| Formula | Symmetry | Theory | Remark | Result |
|---|---|---|---|---|
| CaLaCu₂Si₄ | Amm2, no. 38 | PET-OMat-S (machine-learned potential) | - | volume of the unit cell 292.9 Å³; number of atoms in the cell 16 |
| TiRu₄Si₃ | Pmmm, no. 47 | LDA | - | volume of the unit cell (8 atoms) 100.0 Å³ |
| InGe | I-4m2 | PET-OMat-S (machine-learned potential) | - | cell volume V 93.82 Å³; number of formula units Z 2 |
| CdPbSnSe₃ | P3m1, no. 156 | PET-OMAD-S (machine-learned potential) | - | volume of the conventional unit cell (Z = 1) 153.6 Å³ |
| TiCu₅ | F-43m, no. 216 | GGA-PBEsol | - | conventional cell volume (24 atoms) 296.1 Å³ |
| MnSnF₆ | P-1, no. 2 | r²SCAN | not the ground state | cell volume 115.6 Å³; number of atoms in the cell 8 |
| KCaSbI₆ | P312, no. 149 | r²SCAN+rVV10 | - | volume of the unit cell 395.6 Å³; number of formula units Z 1 |
| TaMo₈ | I4/mmm, no. 139 | r²SCAN | - | unit cell volume (18 atoms) 285.8 Å³ |
| Y₆GeC₂Se₃ | C2/m, no. 12 | r²SCAN | - | conventional cell volume 524.2 Å³; number of atoms in the cell 24 |
| LaSbO₂Se | I4mm, no. 107 | r²SCAN | - | unit-cell volume (Z = 2) 186.5 Å³ |
| Nb₆IrAu | Pm-3, no. 200 | PET-OMat-S (machine-learned potential) | - | unit-cell volume 141.6 Å³; number of atoms in the cell 8 |
| Mg2SiO4 | P-3m1 | r²SCAN | - | conventional cell volume (14 atoms) 145.9 Å³ |